NiAlTe in R3m
functional: r2SCAN+rVV10
exfoliation energy: 23.7 meV/Å²
exfoliation energy: 56 meV/atom
layer states at Fermi level: 0.30 per eV per atom
layer step in vacuum level: 0.06 eV
layer thickness between outermost nuclei: 5.16 Å

B2O6U in C2/c, monoclinic
functional: r2SCAN+rVV10
exfoliation energy: 24.9 meV/Å²
exfoliation energy without the dispersion term: 11.7 meV/Å²

Ga2MgSe4 in P2/m, monoclinic
functional: r2SCAN+rVV10
exfoliation energy: 15.3 meV/Å²

GeSnTe2 in Pnma, orthorhombic
functional: r2SCAN+rVV10
exfoliation energy: 19.9 meV/Å²
exfoliation energy: 134 meV/atom
exfoliation energy from a better stacking: 27.9 meV/Å²

CuS2 in P-421m, tetragonal
functional: r2SCAN+rVV10
exfoliation energy: 25.2 meV/Å²
exfoliation energy without the dispersion term: 8.4 meV/Å²

CoRhSe4 in P2/m, monoclinic
functional: r2SCAN+rVV10
exfoliation energy: 41.9 meV/Å²
exfoliation energy: 153 meV/atom
exfoliation energy without relaxing the layer: 51.2 meV/Å²
layer states at Fermi level: 0.80 per eV per atom
layer work function: 5.71 eV

AlBiS3 in Pm, monoclinic
functional: r2SCAN+rVV10
exfoliation energy: 29.0 meV/Å²

GaS2 in P-1, triclinic
functional: r2SCAN+rVV10
exfoliation energy: 16.3 meV/Å²
exfoliation energy: 74 meV/atom
layer ionisation energy: 5.33 eV
layer electron affinity: 3.64 eV
layer thickness between outermost nuclei: 2.78 Å

GdNO4 in Aem2, orthorhombic
functional: r2SCAN+rVV10
exfoliation energy: 18.32 meV/Å²

GeInTe in R-3m, rhombohedral
functional: r2SCAN+rVV10
exfoliation energy: 16.0 meV/Å²
exfoliation energy: 40 meV/atom
layer ionisation energy: 5.36 eV

BaPbI in R-3m
functional: vdW-DF3-opt2
exfoliation energy: 11.0 meV/Å²
depth of a free layer's highest filled level below the vacuum's: 4.70 eV
net moment of a free layer: 0 μB per nm²
calculated excess of a free layer's least direct gap over its band gap: 0.00 eV
calculated excess of a free layer's band gap over the crystal's: 0.09 eV

Zr5Se8 in Cm
functional: r2SCAN+rVV10
exfoliation energy: 22.5 meV/Å²
exfoliation energy without the dispersion term: 5.6 meV/Å²